First-principles data

hexagonal Laves phase VBe2 by r²SCAN → volume 9.7 Å³ per atom
pyrite-type PdSb2 (110) on top of tetragonal AgInS2 (101) by r2SCAN+rVV10 → shortest distance across 2.37 Å, interface dipole -0.80 eV